* TiZrSi2Se2 (space group No. 99): revTPSS unit cell volume 102.8 Å³, number of formula units Z 1
* CsAlF4 (cesium aluminum fluoride) (space group No. 119): DFT-LDA unit cell volume (Z = 2) 201.9 Å³
* Si2GeSn (space group P3m1): WC unit cell volume 97.67 Å³, number of formula units Z 1
* MnCoGe2 (manganese cobalt germanide) (space group No. 191): GGA-PBEsol unit cell volume 166.7 Å³, number of formula units Z 3